## orthorhombic SiP2 in Pnma
r²SCAN+rVV10 shifted to the HSE06 gap results
calculated offset of the absorption onset above the band gap: 0.28 eV
direct-transition absorption onset at α = 10 × 10⁴ cm⁻¹: 3.16 eV
linear absorption coefficient (direct transitions, 589 nm): 0.41 per μm
ideal solar conversion efficiency of a 0.5 micron thick PV cell without phonon-assisted absorption: 15.5 %

## Cs3Bi2UTe6 in C2/m, monoclinic
r²SCAN+rVV10 shifted to the HSE06 gap results
calculated offset of the absorption onset above the band gap: 0.25 eV
direct-transition absorption onset at α = 10 × 10⁴ cm⁻¹: 3.27 eV
linear absorption coefficient (direct transitions, 589 nm): 5.6 per μm
ideal solar conversion efficiency of a 0.5 micron thick PV cell without phonon-assisted absorption: 23.8 %

## Hf2ZrPd4Sb4 in I-42m, tetragonal
r²SCAN shifted to the HSE06 gap results
calculated offset of the absorption onset above the band gap: 0.40 eV
direct-transition absorption onset at α = 10 × 10⁴ cm⁻¹: 1.72 eV
linear absorption coefficient (direct transitions, 589 nm): 33 per μm
ideal solar conversion efficiency of a 0.5 micron thick PV cell without phonon-assisted absorption: 20.2 %

## SrCa3Sn2 in Pmc21, orthorhombic
r²SCAN shifted to the HSE06 gap results
calculated offset of the absorption onset above the band gap: 0.36 eV
direct-transition absorption onset at α = 10 × 10⁴ cm⁻¹: 1.51 eV
linear absorption coefficient (direct transitions, 589 nm): 69 per μm
ideal solar conversion efficiency of a 0.5 micron thick PV cell without phonon-assisted absorption: 14.6 %

## LaYSe3 in Pnma, orthorhombic
r²SCAN+rVV10 shifted to the HSE06 gap results
calculated offset of the absorption onset above the band gap: 0.79 eV
direct-transition absorption onset at α = 10 × 10⁴ cm⁻¹: 2.68 eV
linear absorption coefficient (direct transitions, 589 nm): 1.4 per μm
ideal solar conversion efficiency of a 0.5 micron thick PV cell without phonon-assisted absorption: 15.6 %

## Ca2YAgSe4 in P2/m, monoclinic
r²SCAN+rVV10 shifted to the HSE06 gap results
calculated offset of the absorption onset above the band gap: 1.23 eV
direct-transition absorption onset at α = 10 × 10⁴ cm⁻¹: 3.44 eV
linear absorption coefficient (direct transitions, 589 nm): 0.063 per μm
ideal solar conversion efficiency of a 0.5 micron thick PV cell without phonon-assisted absorption: 5.1 %

## CdZnO2 in P3m1, trigonal
r²SCAN shifted to the HSE06 gap results
calculated offset of the absorption onset above the band gap: 0.00 eV
direct-transition absorption onset at α = 10 × 10⁴ cm⁻¹: 2.05 eV
linear absorption coefficient (direct transitions, 589 nm): 10 per μm
ideal solar conversion efficiency of a 0.5 micron thick PV cell without phonon-assisted absorption: 31.7 %

## Li3YAc2Se6 in C2/m
r²SCAN+rVV10 shifted to the HSE06 gap results
calculated offset of the absorption onset above the band gap: 0.36 eV
direct-transition absorption onset at α = 10 × 10⁴ cm⁻¹: 3.27 eV
linear absorption coefficient (direct transitions, 589 nm): 0.00 per μm
ideal solar conversion efficiency of a 0.5 micron thick PV cell without phonon-assisted absorption: 7.5 %

## SrHgGeSe4 in Ama2, orthorhombic
r²SCAN+rVV10 shifted to the HSE06 gap results
calculated offset of the absorption onset above the band gap: 0.60 eV
direct-transition absorption onset at α = 10 × 10⁴ cm⁻¹: 2.93 eV
linear absorption coefficient (direct transitions, 589 nm): 0.00 per μm
ideal solar conversion efficiency of a 0.5 micron thick PV cell without phonon-assisted absorption: 10.2 %

## Na2Cr2AsSe6 in C2/m, monoclinic
r²SCAN shifted to the HSE06 gap results
calculated offset of the absorption onset above the band gap: 0.53 eV
direct-transition absorption onset at α = 10 × 10⁴ cm⁻¹: 2.28 eV
linear absorption coefficient (direct transitions, 589 nm): 9.7 per μm
ideal solar conversion efficiency of a 0.5 micron thick PV cell without phonon-assisted absorption: 9.9 %

## LiCrS2 in P-3m1
r²SCAN shifted to the HSE06 gap results
calculated offset of the absorption onset above the band gap: 0.35 eV
direct-transition absorption onset at α = 10 × 10⁴ cm⁻¹: 2.98 eV
linear absorption coefficient (direct transitions, 589 nm): 0.00 per μm
ideal solar conversion efficiency of a 0.5 micron thick PV cell without phonon-assisted absorption: 5.8 %

## CaPb4Te5 in I4/mmm, tetragonal
r²SCAN shifted to the HSE06 gap + spin-orbit coupling results
calculated offset of the absorption onset above the band gap: 0.02 eV
direct-transition absorption onset at α = 10 × 10⁴ cm⁻¹: 1.02 eV
linear absorption coefficient (direct transitions, 589 nm): 82 per μm
ideal solar conversion efficiency of a 0.5 micron thick PV cell without phonon-assisted absorption: 13.5 %

## CuNbF6 in R-3, rhombohedral
r²SCAN shifted to the HSE06 gap results
calculated offset of the absorption onset above the band gap: 0.02 eV
direct-transition absorption onset at α = 10 × 10⁴ cm⁻¹: 1.98 eV
linear absorption coefficient (direct transitions, 589 nm): 57 per μm
ideal solar conversion efficiency of a 0.5 micron thick PV cell without phonon-assisted absorption: 21.7 %

## Sr3Ti2VO8 in P-3m1
r²SCAN+U shifted to the HSE06 gap results
calculated offset of the absorption onset above the band gap: 0.42 eV
direct-transition absorption onset at α = 10 × 10⁴ cm⁻¹: 2.85 eV
linear absorption coefficient (direct transitions, 589 nm): 0.00 per μm
ideal solar conversion efficiency of a 0.5 micron thick PV cell without phonon-assisted absorption: 7.1 %

## RbAcSnS3 in P21/m, monoclinic
r²SCAN+rVV10 shifted to the HSE06 gap results
calculated offset of the absorption onset above the band gap: 0.13 eV
direct-transition absorption onset at α = 10 × 10⁴ cm⁻¹: 2.67 eV
linear absorption coefficient (direct transitions, 589 nm): 3.2 per μm
ideal solar conversion efficiency of a 0.5 micron thick PV cell without phonon-assisted absorption: 23.3 %

## Sr2CoN2 in C2/m
r²SCAN shifted to the HSE06 gap results
calculated offset of the absorption onset above the band gap: 0.21 eV
direct-transition absorption onset at α = 10 × 10⁴ cm⁻¹: 2.33 eV
linear absorption coefficient (direct transitions, 589 nm): 1.2 per μm
ideal solar conversion efficiency of a 0.5 micron thick PV cell without phonon-assisted absorption: 20.4 %

## LiHfSbS4 in Imma, orthorhombic
r²SCAN shifted to the HSE06 gap results
calculated offset of the absorption onset above the band gap: 0.82 eV
direct-transition absorption onset at α = 10 × 10⁴ cm⁻¹: 2.28 eV
linear absorption coefficient (direct transitions, 589 nm): 2.4 per μm
ideal solar conversion efficiency of a 0.5 micron thick PV cell without phonon-assisted absorption: 13.4 %

## K3YPu2O9 in P-3m1, trigonal
r²SCAN shifted to the HSE06 gap results
calculated offset of the absorption onset above the band gap: 0.46 eV
direct-transition absorption onset at α = 10 × 10⁴ cm⁻¹: 2.89 eV
linear absorption coefficient (direct transitions, 589 nm): 0.00 per μm
ideal solar conversion efficiency of a 0.5 micron thick PV cell without phonon-assisted absorption: 5.1 %

## Cs3As2Br9 in P-3m1, trigonal
r²SCAN+rVV10 shifted to the HSE06 gap results
calculated offset of the absorption onset above the band gap: 0.05 eV
direct-transition absorption onset at α = 10 × 10⁴ cm⁻¹: 2.91 eV
linear absorption coefficient (direct transitions, 589 nm): 0.00 per μm
ideal solar conversion efficiency of a 0.5 micron thick PV cell without phonon-assisted absorption: 10.2 %

## Rb5PaSe5 in C2/m, monoclinic
r²SCAN+rVV10 shifted to the HSE06 gap results
calculated offset of the absorption onset above the band gap: 0.02 eV
direct-transition absorption onset at α = 10 × 10⁴ cm⁻¹: 2.67 eV
linear absorption coefficient (direct transitions, 589 nm): 0.00 per μm
ideal solar conversion efficiency of a 0.5 micron thick PV cell without phonon-assisted absorption: 10.0 %

## Cu2HfTe2S in C2/m, monoclinic
r²SCAN shifted to the HSE06 gap results
calculated offset of the absorption onset above the band gap: 0.20 eV
direct-transition absorption onset at α = 10 × 10⁴ cm⁻¹: 1.99 eV
linear absorption coefficient (direct transitions, 589 nm): 13 per μm
ideal solar conversion efficiency of a 0.5 micron thick PV cell without phonon-assisted absorption: 25.8 %

## LaPI in C2/m
r²SCAN+rVV10 shifted to the HSE06 gap results
calculated offset of the absorption onset above the band gap: 0.34 eV
direct-transition absorption onset at α = 10 × 10⁴ cm⁻¹: 2.72 eV
linear absorption coefficient (direct transitions, 589 nm): 1.2 per μm
ideal solar conversion efficiency of a 0.5 micron thick PV cell without phonon-assisted absorption: 19.7 %

## KSrCrO4 in Pnma, orthorhombic
r²SCAN+U shifted to the HSE06 gap results
calculated offset of the absorption onset above the band gap: 0.15 eV
direct-transition absorption onset at α = 10 × 10⁴ cm⁻¹: 4.06 eV
linear absorption coefficient (direct transitions, 589 nm): 0.0070 per μm
ideal solar conversion efficiency of a 0.5 micron thick PV cell without phonon-assisted absorption: 11.2 %

## Ba2YInTe5 in Cmc21, orthorhombic
r²SCAN+rVV10 shifted to the HSE06 gap results
calculated offset of the absorption onset above the band gap: 0.13 eV
direct-transition absorption onset at α = 10 × 10⁴ cm⁻¹: 2.61 eV
linear absorption coefficient (direct transitions, 589 nm): 4.5 per μm
ideal solar conversion efficiency of a 0.5 micron thick PV cell without phonon-assisted absorption: 27.9 %

## CoP2 in P21/c, monoclinic
r²SCAN shifted to the HSE06 gap results
calculated offset of the absorption onset above the band gap: 0.42 eV
direct-transition absorption onset at α = 10 × 10⁴ cm⁻¹: 1.38 eV
linear absorption coefficient (direct transitions, 589 nm): 25 per μm
ideal solar conversion efficiency of a 0.5 micron thick PV cell without phonon-assisted absorption: 18.2 %